Simulation summary

| formula | space group | system | method | remark | result |
|---|---|---|---|---|---|
| Ba2Bi2O5 | No. 14 | antisite barium on the bismuth sublattice | r²SCAN with HSE06 band edges | further charges may be stable | transition level above valence band (+1/-1) 0.68 eV; transition level below conduction band (+1/-1) 2.26 eV |
| Cs5OsO6 | C2/m | - | r²SCAN | - | largest spin moment within a sphere 0.41 μB |
| Fe4CoPd6Pt7 | Pmm2 | double counting: fixed, kelvin: 600 | r²SCAN+DMFT at 600 K with a fixed double counting | - | magnetic ions' share of the states at the poorer edge of the gap by DMFT, taken as 0 if there is no gap or a wide band sets it 0.00 % |
| Ti3Ga5 | No. 47 | - | GGA-PBEsol | - | lowest optical phonon at the zone centre (negative if imaginary) 107.7 cm⁻¹ |
| CaS2 | No. 71 | - | HSE | - | calculated smallest direct gap 2.891 eV |
| Fe2Co5 | R-3m | - | r²SCAN | - | shear modulus 107 GPa; Young's modulus 273 GPa; Poisson ratio 0.27; density 8.61 g/cm³; hydrostatic bulk modulus 202 GPa; universal anisotropy index 0.81 |
| P63/mmc Dy(10-10) on Ia-3 Gd2O3(110) | - | - | r²SCAN+rVV10 | this method failed a lab check: work of separation | work of separation 2.15 J/m² |
| ordered Sc0.5Al0.5N | No. 141 | -3% biaxial strain in the (110) plane | mBEEF | - | volume 9.6 Å³/atom |